La2YHfAs4 (P2/m) by r2SCAN+rVV10 -> mean atoms-in-molecules (AIM) basin volume for La 22.3 Å³, mean atoms-in-molecules (AIM) basin volume for Y 15.4 Å³, mean atoms-in-molecules (AIM) basin volume for Hf 15.3 Å³, mean atoms-in-molecules (AIM) basin volume for As 31.4 Å³
BaLa₂Ta₂N₆ (I4/mmm) by r2SCAN -> mean atoms-in-molecules (AIM) basin volume for Ba 23.7 Å³, mean atoms-in-molecules (AIM) basin volume for La 19.5 Å³, mean atoms-in-molecules (AIM) basin volume for Ta 11.8 Å³, mean atoms-in-molecules (AIM) basin volume for N 15.2 Å³
NbCoRh (Ima2) by r2SCAN -> mean atoms-in-molecules (AIM) basin volume for Nb 13.3 Å³, mean atoms-in-molecules (AIM) basin volume for Co 11.7 Å³, mean atoms-in-molecules (AIM) basin volume for Rh 17.3 Å³
CsRbK₂OCl₂ (I4mm) by r2SCAN+rVV10 -> mean atoms-in-molecules (AIM) basin volume for Cs 39.7 Å³, mean atoms-in-molecules (AIM) basin volume for Rb 31.0 Å³, mean atoms-in-molecules (AIM) basin volume for K 20.4 Å³, mean atoms-in-molecules (AIM) basin volume for O 18.7 Å³, mean atoms-in-molecules (AIM) basin volume for Cl 40.0 Å³
YScZn2 (P4/mmm) by r2SCAN -> mean atoms-in-molecules (AIM) basin volume for Y 17.5 Å³, mean atoms-in-molecules (AIM) basin volume for Sc 12.4 Å³, mean atoms-in-molecules (AIM) basin volume for Zn 26.0 Å³
GaGeO₃ (P3̄1m) by r2SCAN -> mean atoms-in-molecules (AIM) basin volume for Ga 6.7 Å³, mean atoms-in-molecules (AIM) basin volume for Ge 12.1 Å³, mean atoms-in-molecules (AIM) basin volume for O 14.2 Å³
Pr₄O₄(AsO₄)Br (P4₂/m) by r2SCAN -> mean atoms-in-molecules (AIM) basin volume for Pr 18.0 Å³, mean atoms-in-molecules (AIM) basin volume for As 7.4 Å³, mean atoms-in-molecules (AIM) basin volume for O 14.6 Å³, mean atoms-in-molecules (AIM) basin volume for Br 39.2 Å³
Ti₄FeCu (P4/mmm) by r2SCAN -> mean atoms-in-molecules (AIM) basin volume for Ti 13.1 Å³, mean atoms-in-molecules (AIM) basin volume for Fe 17.5 Å³, mean atoms-in-molecules (AIM) basin volume for Cu 18.1 Å³
ordered ScIn₀.₅Al₀.₅ (I4/mmm) by r2SCAN -> mean atoms-in-molecules (AIM) basin volume for Sc 13.3 Å³, mean atoms-in-molecules (AIM) basin volume for In 30.7 Å³, mean atoms-in-molecules (AIM) basin volume for Al 25.9 Å³
Ti2TaMo (F-43m) by r2SCAN -> mean atoms-in-molecules (AIM) basin volume for Ti 11.8 Å³, mean atoms-in-molecules (AIM) basin volume for Ta 20.7 Å³, mean atoms-in-molecules (AIM) basin volume for Mo 23.2 Å³
V4Cr2Ga3C3 (C2/c) by r2SCAN -> mean atoms-in-molecules (AIM) basin volume for V 9.3 Å³, mean atoms-in-molecules (AIM) basin volume for Cr 9.9 Å³, mean atoms-in-molecules (AIM) basin volume for Ga 17.5 Å³, mean atoms-in-molecules (AIM) basin volume for C 10.3 Å³
AcZnAl3 (I4mm) by r2SCAN -> mean atoms-in-molecules (AIM) basin volume for Ac 26.2 Å³, mean atoms-in-molecules (AIM) basin volume for Zn 24.1 Å³, mean atoms-in-molecules (AIM) basin volume for Al 19.2 Å³
Cs₃NaIrO₄ (C2/c) by r2SCAN -> mean atoms-in-molecules (AIM) basin volume for Cs 35.6 Å³, mean atoms-in-molecules (AIM) basin volume for Na 9.1 Å³, mean atoms-in-molecules (AIM) basin volume for Ir 21.6 Å³, mean atoms-in-molecules (AIM) basin volume for O 16.8 Å³
K3La3PaS8 (R-3m) by r2SCAN+rVV10 -> mean atoms-in-molecules (AIM) basin volume for K 21.9 Å³, mean atoms-in-molecules (AIM) basin volume for La 21.6 Å³, mean atoms-in-molecules (AIM) basin volume for Pa 20.4 Å³, mean atoms-in-molecules (AIM) basin volume for S 36.0 Å³
SrYAuSe₂S (Cmcm) by r2SCAN -> mean atoms-in-molecules (AIM) basin volume for Sr 19.2 Å³, mean atoms-in-molecules (AIM) basin volume for Y 14.8 Å³, mean atoms-in-molecules (AIM) basin volume for Au 23.1 Å³, mean atoms-in-molecules (AIM) basin volume for Se 31.9 Å³, mean atoms-in-molecules (AIM) basin volume for S 25.4 Å³
CrRh₄AgGa₂ (P4/mmm) by r2SCAN -> mean atoms-in-molecules (AIM) basin volume for Cr 9.5 Å³, mean atoms-in-molecules (AIM) basin volume for Rh 16.3 Å³, mean atoms-in-molecules (AIM) basin volume for Ag 14.4 Å³, mean atoms-in-molecules (AIM) basin volume for Ga 11.5 Å³
PdAu₂Zn (I4/mmm) by r2SCAN -> mean atoms-in-molecules (AIM) basin volume for Pd 15.7 Å³, mean atoms-in-molecules (AIM) basin volume for Au 18.3 Å³, mean atoms-in-molecules (AIM) basin volume for Zn 11.4 Å³
Tl₃Y₂AcSe₆ (C2/m) by r2SCAN+rVV10 -> mean atoms-in-molecules (AIM) basin volume for Tl 31.5 Å³, mean atoms-in-molecules (AIM) basin volume for Y 15.5 Å³, mean atoms-in-molecules (AIM) basin volume for Ac 25.3 Å³, mean atoms-in-molecules (AIM) basin volume for Se 35.4 Å³
C₃H₈AgN₅O₂ (P2₁) by r2SCAN+rVV10 -> mean atoms-in-molecules (AIM) basin volume for Ag 22.5 Å³, mean atoms-in-molecules (AIM) basin volume for C 7.5 Å³, mean atoms-in-molecules (AIM) basin volume for O 16.1 Å³, mean atoms-in-molecules (AIM) basin volume for N 15.5 Å³, mean atoms-in-molecules (AIM) basin volume for H 3.1 Å³
La₂Ru₃RhSi₄ (P4̄m2) by r2SCAN -> mean atoms-in-molecules (AIM) basin volume for La 20.4 Å³, mean atoms-in-molecules (AIM) basin volume for Ru 19.3 Å³, mean atoms-in-molecules (AIM) basin volume for Rh 19.4 Å³, mean atoms-in-molecules (AIM) basin volume for Si 15.0 Å³
BaIrCu₂ (R3̄m) by r2SCAN -> mean atoms-in-molecules (AIM) basin volume for Ba 27.9 Å³, mean atoms-in-molecules (AIM) basin volume for Ir 27.3 Å³, mean atoms-in-molecules (AIM) basin volume for Cu 15.5 Å³
La2NiCu3 (Pmm2) by r2SCAN -> mean atoms-in-molecules (AIM) basin volume for La 22.5 Å³, mean atoms-in-molecules (AIM) basin volume for Ni 19.0 Å³, mean atoms-in-molecules (AIM) basin volume for Cu 19.1 Å³
Sc2Rh4InGa (P4/mmm) by r2SCAN -> mean atoms-in-molecules (AIM) basin volume for Sc 9.6 Å³, mean atoms-in-molecules (AIM) basin volume for Rh 19.1 Å³, mean atoms-in-molecules (AIM) basin volume for In 15.7 Å³, mean atoms-in-molecules (AIM) basin volume for Ga 13.1 Å³
Rb5PdAuO2 (P4/mmm) by r2SCAN+rVV10 -> mean atoms-in-molecules (AIM) basin volume for Rb 30.2 Å³, mean atoms-in-molecules (AIM) basin volume for Pd 37.5 Å³, mean atoms-in-molecules (AIM) basin volume for Au 54.7 Å³, mean atoms-in-molecules (AIM) basin volume for O 16.8 Å³
Ca₄Ag₂Au (R3̄m) by r2SCAN -> mean atoms-in-molecules (AIM) basin volume for Ca 16.7 Å³, mean atoms-in-molecules (AIM) basin volume for Ag 45.4 Å³, mean atoms-in-molecules (AIM) basin volume for Au 36.7 Å³
CaRuPtGe₂ (I4̄m2) by r2SCAN -> mean atoms-in-molecules (AIM) basin volume for Ca 13.5 Å³, mean atoms-in-molecules (AIM) basin volume for Ru 19.3 Å³, mean atoms-in-molecules (AIM) basin volume for Pt 22.4 Å³, mean atoms-in-molecules (AIM) basin volume for Ge 17.8 Å³
RbUOsO₆ (Imma) by r2SCAN -> mean atoms-in-molecules (AIM) basin volume for Rb 30.6 Å³, mean atoms-in-molecules (AIM) basin volume for U 14.4 Å³, mean atoms-in-molecules (AIM) basin volume for Os 10.5 Å³, mean atoms-in-molecules (AIM) basin volume for O 15.5 Å³
LaRh5As2 (Immm) by r2SCAN -> mean atoms-in-molecules (AIM) basin volume for La 20.2 Å³, mean atoms-in-molecules (AIM) basin volume for Rh 16.8 Å³, mean atoms-in-molecules (AIM) basin volume for As 14.7 Å³
Ca₂YSnN (P4/mmm) by r2SCAN -> mean atoms-in-molecules (AIM) basin volume for Ca 13.9 Å³, mean atoms-in-molecules (AIM) basin volume for Y 17.3 Å³, mean atoms-in-molecules (AIM) basin volume for Sn 49.6 Å³, mean atoms-in-molecules (AIM) basin volume for N 18.2 Å³
NiGeS₃ (C2/m) by r2SCAN+rVV10 -> mean atoms-in-molecules (AIM) basin volume for Ni 12.9 Å³, mean atoms-in-molecules (AIM) basin volume for Ge 12.6 Å³, mean atoms-in-molecules (AIM) basin volume for S 25.2 Å³
Rb2KNpSe4 (P2/m) by r2SCAN+rVV10 -> mean atoms-in-molecules (AIM) basin volume for Rb 30.0 Å³, mean atoms-in-molecules (AIM) basin volume for K 20.7 Å³, mean atoms-in-molecules (AIM) basin volume for Np 20.3 Å³, mean atoms-in-molecules (AIM) basin volume for Se 40.8 Å³
lithium iron(III) pyrophosphate (P2₁) by r2SCAN+U -> mean atoms-in-molecules (AIM) basin volume for Li 3.5 Å³, mean atoms-in-molecules (AIM) basin volume for Fe 7.5 Å³, mean atoms-in-molecules (AIM) basin volume for P 2.8 Å³, mean atoms-in-molecules (AIM) basin volume for O 15.9 Å³